C9H14N4O3 (Pc) was studied in r2SCAN+rVV10, where its energy above hull equals 274 meV/atom, its cohesive energy equals 4.53 eV/atom and its density equals 1.48 g/cm³.
Zn2Mg5Ba (Immm, no. 71) was studied in r²SCAN, where its field gradient Vzz (Ba) equals 6.87 ×10²¹ V/m², its field gradient's asymmetry (Ba) equals 0.34, its quadrupole coupling size (Ba) equals 39.2 MHz, its highest NQR line (Ba) equals 20.0 MHz, its field gradient Vzz (Zn) equals 1.00 ×10²¹ V/m² and its field gradient's asymmetry (Zn) equals 0.14.
La2S3 (C2/m) was studied in r2SCAN+rVV10, where its energy above hull equals 164 meV/atom, its cohesive energy equals 5.91 eV/atom and its density equals 3.98 g/cm³. When La2S3 (phase not stated) is measured, the cohesive energy is 683.6 kcal/mol and the density is 5000 kg/m³.
A neutral V_O center (site 4 of 4) in ordered Mg0.125Zn0.875O (C2, no. 5) (32-atom supercell, referenced to the pure elements) was studied in MACE-MPA-0+D3(BJ) (machine-learned potential), where its defect formation energy equals 4.78 eV.
Within r2SCAN+rVV10, C12H8CuN4O2 (P21, no. 4) is found to have an elastic constant (C46) of -0.9 GPa.
Within r²SCAN, Rh2ScSb (I4/mmm, no. 139) is found to have a mean Bader basin volume (Sc) of 9.8 Å³, a mean Bader basin volume (Rh) of 18.4 Å³ and a mean Bader basin volume (Sb) of 19.1 Å³.
Within r²SCAN, an a-SiO2/largely crystalline HfO2 stack with a dipole layer of 75% Lu/25% Al oxide (remark: a learned potential made the glass) is found to have a threshold shift of -0.116 V, an added thickness of 2.326 Å and an energy per cation from its crystalline oxide of 0.217 eV.
Pm-3m TlCl(110) on F-43m BN(110) was studied in r2SCAN+rVV10 with HSE06 band edges, where its valence offset (film less substrate) equals 1.02 eV and its conduction offset (film less substrate) equals -2.50 eV.
Within r2SCAN, without spin-orbit coupling, over all directions, Cu2MgSiS4 (Pmn21) is found to have a mean electron mass of 0.30 electron masses.
Within r2SCAN+rVV10, against HSE06's band edges, a Pd_As center in α-As2Se3 is found to have a defect's donor level, below the conduction-band bottom of 1.54 eV, a defect's acceptor level, above the valence-band top of 1.11 eV and a defect's deepest level, from the nearer band edge of 0.90 eV.
Within r²SCAN, TiSb (P63/mmc) is found to have an energy of formation of -0.51 eV per atom.
10H-ZnS was studied in r²SCAN (remark: signs depend on the cell's orientation), where its Pockels coefficient (r33) equals -2.08 pm/V, its Pockels coefficient (r51) equals 1.01 pm/V and its Pockels coefficient (r13) equals 1.01 pm/V.
Ba2MgAu2 (Ibam) was studied in r²SCAN, where its plasma frequency equals 2.06 eV, its rms Fermi velocity equals 3.26 ×10⁵ m/s, its resistivity times mean free path equals 41.4 ×10⁻¹⁶ Ω m², its lowest plasma frequency equals 1.86 eV, its highest plasma frequency equals 2.19 eV and its resistivity times mean free path along best axis equals 37.5 ×10⁻¹⁶ Ω m².
ZnCa2AsP (Cmc21, no. 36) (at T = 300 K) was studied in r²SCAN, where its lattice thermal conductivity (a) equals 4.2 W/(m K), its lattice thermal conductivity (b) equals 1.8 W/(m K) and its lattice thermal conductivity (c) equals 2.8 W/(m K).
Within r²SCAN, AuTi2B (Cmcm, no. 63) is found to have a net moment of 0.00 μB per atom.
Within r²SCAN, AlPd8Mn2 (C2/m, no. 12) is found to have a nearest neighbours (Pd–Al) of 2.64 Å and a nearest neighbours (Mn–Pd) of 2.65 Å.